Simulation summary

According to r2SCANh, Sr2BiFeO6 [P21/c] has a r2SCANh band gap of 1.63 eV and an offset of the lowest direct bandgap above the fundamental bandgap with the r2SCANh hybrid functional of 0.11 eV.
At the r2SCANh level, MnSi2B2O8 [No. 147] shows a r2SCANh band gap of 5.97 eV and an offset of the lowest direct bandgap above the fundamental bandgap with the r2SCANh hybrid functional of 0.04 eV.